compound	space group	system	method	remark	result
4H-NbSe2	P-6m2	-	PBEsol+DMFT	-	largest lasting moment of a d shell in the paramagnet 0.276 μB; largest instantaneous moment of a d shell 1.712 μB; mass enhancement of the quasiparticles 1.196
FeLa2LiO6	No. 148	-	PBEsol+DMFT	not the ground state	largest lasting moment of a d shell in the paramagnet 2.843 μB; largest instantaneous moment of a d shell 3.110 μB
Y2FeC	Immm	+0.5% biaxial strain in the (001) plane	PBEsol+DMFT	-	largest lasting moment of a d shell in the paramagnet 0.701 μB; largest instantaneous moment of a d shell 1.891 μB; mass enhancement of the quasiparticles 1.664
Pt7Co	No. 139	-0.8% biaxial strain in the (001) plane	PBEsol+DMFT	-	largest lasting moment of a d shell in the paramagnet 1.785 μB; largest instantaneous moment of a d shell 2.008 μB
VNi2S4	No. 74	nickel-site indium (In(Ni)) (4-fold site), 1 in 8	PBEsol+DMFT	-	largest lasting moment of a d shell in the paramagnet 0.523 μB; largest instantaneous moment of a d shell 1.893 μB
VHf2S6	No. 148	+3% biaxial strain in the (0001) plane	PBEsol+DMFT	-	largest lasting moment of a d shell in the paramagnet 1.148 μB; largest instantaneous moment of a d shell 1.930 μB; mass enhancement of the quasiparticles 2.130
CuAuNiCoN	No. 47	-	PBEsol+DMFT	-	largest lasting moment of a d shell in the paramagnet 1.199 μB; largest instantaneous moment of a d shell 1.658 μB; mass enhancement of the quasiparticles 4.038
AlRhZrSr	No. 216	-	PBEsol+DMFT	-	largest lasting moment of a d shell in the paramagnet 0.035 μB; largest instantaneous moment of a d shell 1.215 μB
VNa2KSe4	No. 121	-	PBEsol+DMFT	-	largest lasting moment of a d shell in the paramagnet 0.059 μB; largest instantaneous moment of a d shell 1.715 μB
VO2 (vanadium(IV) oxide)	No. 186	-	PBEsol+DMFT	-	largest lasting moment of a d shell in the paramagnet 0.778 μB; largest instantaneous moment of a d shell 1.578 μB; mass enhancement of the quasiparticles 2.212
Mn (elemental manganese)	No. 166	-	PBEsol+DMFT	-	largest lasting moment of a d shell in the paramagnet 0.516 μB; largest instantaneous moment of a d shell 2.084 μB; mass enhancement of the quasiparticles 1.605
Cu3Ag2Co2	No. 107	-	PBEsol+DMFT	-	largest lasting moment of a d shell in the paramagnet 1.762 μB; largest instantaneous moment of a d shell 1.910 μB